First-principles data

With r2SCAN, we obtain for BaBiO2I [Cmcm] an electronic permittivity by r2SCAN of 4.36. With r2SCAN, we obtain for orthorhombic Mg3InSb3 [C2221, No. 20] an electronic permittivity by r2SCAN of 11.33. With r2SCAN, we obtain for KLuP2S6 [Fdd2] an electronic permittivity by r2SCAN of 3.67. Calculations on monoclinic Pb3S2I2 [C2/m, No. 12] with r2SCAN yield an electronic permittivity by r2SCAN of 8.47.